Calculated properties

With GGA-PBEsol, we obtain for CoCu2Ni (space group C2/m) a volume of the unit cell (8 atoms) of 86.53 Å³. With r²SCAN, we obtain for Hf2VMoN2 (space group Amm2) a unit cell volume of 159.8 Å³, a number of formula units Z of 2 and a volume per atom of 13.31 Å³. With r²SCAN, we obtain for Ba4CaSn3 (space group I4/mcm) a cell volume V of 1343 Å³, a number of formula units Z of 4 and a volume per atom of 41.98 Å³. Calculations on TaTi2VO8 (space group Cm) with GGA-PBEsol yield a volume of the conventional unit cell (24 atoms) of 293.6 Å³ and a volume per atom of 12.23 Å³. Calculations on AuScTi2O6 (space group Pmm2) with GGA-PBEsol yield a unit-cell volume (10 atoms) of 118.5 Å³ and a volume per atom of 11.85 Å³. With GGA-PBEsol, we obtain for aluminum vanadate (space group P2/c) a unit-cell volume (Z = 2) of 109.2 Å³. Calculations on CaNi3Pd2 (space group P6/mmm) with r²SCAN yield a cell volume V of 91.50 Å³, a number of formula units Z of 1 and a volume per atom of 15.25 Å³. Calculations on AlB3N4 (space group Imm2) with GFN1-xTB (tight binding) (remark: doubtful: it relaxed to a cell whose proportions differ from the given one's by over 8%) yield a unit-cell volume of 184.8 Å³ and a number of formula units Z of 2. Calculations on Cs2Ag2ZrSe4 (space group C222) with r2SCAN+rVV10 yield a cell volume of 561.2 Å³ and a number of atoms in the cell of 18. Calculations on Hf3Rh4Ge4 (space group Immm) with r²SCAN yield a volume of the conventional unit cell (22 atoms) of 357.5 Å³ and a volume per atom of 16.25 Å³. Calculations on Zn2AuAlSe4 (space group R-3m) with r²SCAN yield a volume of the conventional unit cell (hexagonal axes, Z = 3) of 555.6 Å³ and a volume per atom of 23.15 Å³. Calculations on CePdSb (space group P6_3/mmc) with r²SCAN yield a unit-cell volume of 149.2 Å³ and a number of atoms in the cell of 6. With HSE, we obtain for TaAu (space group P4/mmm) a volume of the unit cell of 34.62 Å³ and a number of formula units Z of 1. With r2SCAN+rVV10, we obtain for CrMoAs2 (space group Pmc21) a cell volume (Z = 2) of 119.6 Å³. With LDA, we obtain for NaSnAs (space group P6_3mc) a conventional cell volume of 154.7 Å³, a number of formula units Z of 2 and a volume per atom of 25.79 Å³. With r2SCANh, we obtain for HgGaO2 (space group C2/m) a unit-cell volume (Z = 4) of 215.7 Å³ and a volume per atom of 13.48 Å³. Calculations on InGa2P3 (space group I-4m2) with GAM yield a unit cell volume of 271.3 Å³ and a number of formula units Z of 2. Calculations on ScIr2Cd (space group Fm-3m) with LDA yield a cell volume of 252.7 Å³ and a number of formula units Z of 4. With EAM (force field), we obtain for FeAg (space group R-3m) a volume of the conventional unit cell (hexagonal axes) of 89.53 Å³, a number of atoms in the cell of 6 and a volume per atom of 14.92 Å³. With r2SCAN+rVV10, we obtain for NaGe3Te4 (space group Cmmm) a unit-cell volume (Z = 2) of 425.4 Å³. With r²SCAN, we obtain for TeMoO6 (space group P4/mbm) a cell volume V of 205.3 Å³ and a number of atoms in the cell of 16. With PET-MAD-S 1.6 (machine-learned potential), we obtain for Ta2NbSi (space group Ama2) a conventional cell volume of 266.8 Å³, a number of atoms in the cell of 16 and a volume per atom of 16.67 Å³. With r²SCAN, we obtain for NiPtBi2 (space group Pmma) a unit-cell volume of 169.8 Å³ and a number of atoms in the cell of 8. Calculations on TaW3Al12 (space group Immm) with GGA-PBEsol yield a unit-cell volume of 482.5 Å³ and a number of formula units Z of 2. With GGA-PBEsol, we obtain for V4Rh (space group I4/m) a unit cell volume (Z = 2) of 129.2 Å³ and a volume per atom of 12.92 Å³. With r2SCAN+rVV10, we obtain for Pd6HgTe2 (space group I-4m2) a cell volume V of 351.5 Å³ and a number of atoms in the cell of 18. Calculations on SnTaOF5 (space group P-1) with r2SCAN+rVV10 yield a unit cell volume (Z = 2) of 230.7 Å³. Calculations on Ba8Ag2Au3 (space group Cmmm) with r²SCAN yield a cell volume V of 1046 Å³ and a number of formula units Z of 2. With r²SCAN, we obtain for V13Cr3 (space group Amm2) a unit cell volume (32 atoms) of 419.2 Å³ and a volume per atom of 13.10 Å³. Calculations on MoRu5CoAl5 (space group I-4m2) with GGA-PBEsol yield a cell volume V of 315.2 Å³ and a number of atoms in the cell of 24. With GGA-PBE, we obtain for 4H-germanium (space group P6_3/mmc) a unit cell volume of 191.6 Å³, a number of atoms in the cell of 8 and a volume per atom of 23.96 Å³. Calculations on cobalt chloride (space group C2/m) with rev-vdW-DF2 (remark: not the ground state) yield a conventional cell volume (Z = 2) of 120.2 Å³ and a volume per atom of 20.03 Å³.